First-principles data

ScIn2AlN4 (space group I4/mmm) was studied in MS-PBEl, where its calculated minimum vertical band gap equals 1.710 eV.

Within r²SCAN shifted to the HSE06 gap, Ag5AuF8 (space group I-4) is found to have a refractive index in the long-wavelength limit of 2.05, an electronic contribution to the dielectric constant of 4.20, a real refractive index (589 nm) of 2.27, a Δn (long-wavelength limit) of 0.252, a birefringence at 589 nm of 0.084 and a photon energy at which the direct absorption coefficient reaches 1 μm⁻¹ of 1.70 eV.

Within r²SCAN+rVV10, InVTe3 (space group Pc) is found to have an atomic volume of 30.4 Å^3/atom.

Within r²SCAN, non-crystalline Fe57B20P13Co10 (remark: a learned potential made the glass) is found to have an isochoric specific heat capacity from harmonic phonons at 500 K of 0.528 J g⁻¹ K⁻¹ and an isochoric specific heat capacity from harmonic phonons at 600 K of 0.539 J g⁻¹ K⁻¹.

SrIrAs2 (space group Cmcm) was studied in r²SCAN, where its 11 component of the elastic stiffness tensor in Voigt notation equals 131 GPa, its 12 component of the elastic stiffness tensor in Voigt notation equals 50.7 GPa, its 13 component of the elastic stiffness tensor in Voigt notation equals 74.9 GPa, its 22 component of the elastic stiffness tensor in Voigt notation equals 151 GPa, its 23 component of the elastic stiffness tensor in Voigt notation equals 71.4 GPa and its 33 component of the elastic stiffness tensor in Voigt notation equals 148 GPa.

CaNi2F6 (space group P-31m) was studied in HSE, where its calculated direct band gap equals 6.37 eV.

N on Te's site in marcasite FeTe2 (space group Pnnm) (in the growth that favours it most) was studied in r²SCAN with HSE06 band edges, where its formation energy (charge +1, Fermi level at VBM) equals 3.99 eV, its formation energy (charge 0, Fermi level at VBM) equals 4.27 eV and its formation energy (charge -1, Fermi level at VBM) equals 5.14 eV.

Within r²SCAN, BeGa2GeN4 (space group Pmn2_1) is found to have a max. principal κL (300 K, BTE, r2SCAN) of 67.53 W m-1 K-1 and a lattice thermal conductivity enhancement on isotopic purification at 300 K (r2SCAN) of 12.6 %.

Within r²SCAN+rVV10, Ag2ScInSe4 (space group I-4) is found to have a frequency of the highest phonon mode of 299 1/cm, a highest zone-centre LO frequency of 299 1/cm, a DOS-weighted average phonon frequency ωav of 131 1/cm, a TD derived from the average phonon frequency of 252 K, a width of the largest phonon bandgap of 50 1/cm and a vibrational energy at 0 K of 24.4 meV atom⁻¹.

Within PET-OMat-S (machine-learned potential), BaSrRhPb (space group R3m) is found to have an E_form of -0.29 eV per atom.

the orthorhombic YBO3(100)/cubic PbS(100) heterojunction was studied in r²SCAN+rVV10 with HSE06 band edges, where its VBM of YBO3 relative to PbS equals -2.90 eV and its CBM of YBO3 relative to PbS equals 3.77 eV.

La8Ti (space group I4/mmm) was studied in r²SCAN, where its ħω_p equals 3.05 eV, its vF,rms equals 3.10 ×10⁵ m/s, its ρ0 × λ equals 17.9 ×10⁻¹⁶ Ω m², its minimum plasma frequency equals 2.88 eV, its ωp,max equals 3.36 eV and its figure of merit ρλ along the optimal transport axis equals 14.2 ×10⁻¹⁶ Ω m².

La2PdAg (space group P2_1/m) was studied in r²SCAN, where its Fermi-level density of states equals 0.92 per eV per atom.

Within HSE, KSr2Cr4P4 (space group P4/nmm) is found to have a calculated VBM–CBM gap of 0.00 eV.

Within r²SCAN, Pt9ZnIn2 (space group P4/mmm) is found to have a ħω_p of 4.90 eV, a vF,rms of 4.41 ×10⁵ m/s, a ρ0 × λ of 10.1 ×10⁻¹⁶ Ω m², a minimum plasma frequency of 4.28 eV, an ωp,max of 5.19 eV and a figure of merit ρλ along the optimal transport axis of 8.92 ×10⁻¹⁶ Ω m².

Electrons as charge carriers in Sr3Zr2O7 (space group I4/mmm) was studied in r²SCAN + spin-orbit coupling, where its Seebeck coefficient S at T = 300 K and doping concentration 1e+18 cm⁻³ equals -484 μV K⁻¹, its Seebeck coefficient S at T = 300 K and doping concentration 1e+19 cm⁻³ equals -287 μV K⁻¹, its Seebeck coefficient S at T = 300 K and doping concentration 1e+20 cm⁻³ equals -100 μV K⁻¹ and its Seebeck coefficient S at T = 300 K and doping concentration 1e+21 cm⁻³ equals -21 μV K⁻¹.